DFT results

We ran r2SCAN on Mg6Rh2Pd in P-3m1, #164 and found that its real part of the dielectric function at 633 nm is -7.0 and its ε″(633 nm) is 12. When Ag3Au4Al in P4/mmm, #123 is calculated with r2SCAN, the real part of the dielectric function at 633 nm is -20 and the ε″(633 nm) is 11.